PBEsol gives TiAs (space group P63/mmc) a unit cell volume of 136.2 Å³ and a number of atoms in the cell of 8. PBE predicts that monoclinic MoSnPt2S8 (space group C2/m) has a unit cell volume of 533.0 Å³ and a number of atoms in the cell of 24. r²SCAN predicts that orthorhombic Mg3RuGa2 (space group Immm) has a cell volume (Z = 2) of 212.4 Å³. PBEsol+D3 gives trigonal In4P2AsSb (space group P3m1) a unit-cell volume of 220.8 Å³ and a number of formula units Z of 1. PBE+U predicts that spinel cobalt ferrite has a cell volume V of 617.7 Å³ and a number of formula units Z of 8. MACE-MPA-0 (machine-learned potential) predicts that tetragonal AgGa2PSe2 (space group I-4m2) has a cell volume of 288.8 Å³ and a number of formula units Z of 2. PBE gives rhombohedral Na13Zn4As3 (space group R3m) a cell volume V (hexagonal axes, 60 atoms) of 1516 Å³ and a volume per atom of 25.27 Å³. r²SCAN predicts that Mn2Co3Ge (space group Cmmm) has a unit cell volume of 279.1 Å³ and a number of atoms in the cell of 24. PET-OMat-S (machine-learned potential) gives rhombohedral mercuric oxide (space group R3m) a cell volume V (hexagonal axes) of 335.4 Å³, a number of atoms in the cell of 18 and a volume per atom of 18.63 Å³. PBEsol predicts that Pb3O4 (space group P42/mbc) has a unit cell volume of 519.8 Å³ and a number of atoms in the cell of 28. PET-OMat-S (machine-learned potential) gives tetragonal LiBi (space group P4/mmm) a cell volume V of 48.46 Å³, a number of formula units Z of 1 and a volume per atom of 24.23 Å³. PET-OMat-S (machine-learned potential) predicts that hexagonal NbVC2 (space group P-6m2) has a unit cell volume (Z = 1) of 48.69 Å³. r²SCAN predicts that γ-Cu5Zn8 has a unit cell volume (52 atoms) of 667.7 Å³. LDA predicts that cubic Rb3N (space group Pm-3m) has a volume of the conventional unit cell (4 atoms) of 183.6 Å³ and a volume per atom of 45.89 Å³. r²SCAN gives tetragonal Fe2Pt9In (space group P4/mmm) a unit-cell volume of 182.0 Å³ and a number of formula units Z of 1. r²SCAN+U gives triclinic BaV15F48 (space group P-1) a volume of the conventional unit cell of 827.5 Å³ and a number of formula units Z of 1.